Computed values

CuNb$_3$O$_8$ (P2$_1$/c), Mg at the Cu position; r²SCAN with HSE06 band edges (remark: further charges may be stable); unpaired electrons (charge +1) 0.00; unpaired electrons (charge 0) 1